r2SCAN+rVV10 run on Tl2In3I5 (#12) finished: cell volume V (Z = 2) = 825.8 Å³, volume per atom = 41.29 Å³
PET-MAD-S 1.6+D3(BJ) (machine-learned potential) run on CuPt-ordered Ga0.5Al0.5As (#160) finished: volume of the unit cell (hexagonal axes) = 270.2 Å³, number of atoms in the cell = 12